{"formula": "ZnFeZr₂", "sg": "P4/mmm", "xc": "DFT (r2SCAN)", "unscreened plasma energy of free electrons [eV]": 3.93, "least unscreened plasma energy over polarisations [eV]": 3.57, "lowest plasmon [eV]": 16.09, "sunlight absorbed by an opaque piece [%]": 45, "daylight through a 10 nm film [%]": 23, "width of hyperbolic range [eV]": 0.00}
{"formula": "AlSb(111)B/rhombohedral Ga₂O₃(0001) junction", "xc": "r2SCAN+rVV10", "work of separation [J/m²]": 1.94, "shortest distance across [Å]": 1.76, "interface dipole [eV]": 0.65}
{"formula": "Al₃Ag₄", "sg": "P-1", "xc": "DFT (r2SCAN)", "absorption of a small sphere in water (400 to 700 nm) [μm²/μm³]": 13, "absorption of a small sphere in water (700 to 1350 nm) [μm²/μm³]": 3.0}
{"formula": "LaTi2Ni2", "sg": "I4/mmm", "xc": "DFT (r2SCAN)", "volume [Å³/atom]": 18.2}
{"formula": "Ba2Au4InGe3", "sg": "P-4m2", "xc": "DFT (r2SCAN)", "electrons per atom (filled shells, In 5p)": 2.3, "band centre from the Fermi level (filled shells, In 5p) [eV]": -3.16, "electrons per atom (filled shells, Ge 4s)": 1.7, "band centre from the Fermi level (filled shells, Ge 4s) [eV]": -8.31, "electrons per atom (filled shells, Ge 4p)": 3.2, "band centre from the Fermi level (filled shells, Ge 4p) [eV]": -2.91}
{"formula": "C₄H₃Br₃N₂", "sg": "P-1", "xc": "hybrid DFT (HSE06)", "calculated least direct gap [eV]": 4.42, "calculated band gap with spin-orbit coupling [eV]": 4.41}
{"formula": "Ga₂InPd₂", "sg": "P-3m1", "xc": "DFT (r2SCAN)", "reflectance (450 nm) [%]": 55, "reflectance (550 nm) [%]": 59, "reflectance (633 nm) [%]": 57, "reflectance (650 nm) [%]": 56}
{"formula": "Mn2RhS4", "sg": "Imma", "xc": "DFT (r2SCAN)", "calculated band gap [eV]": 0.00}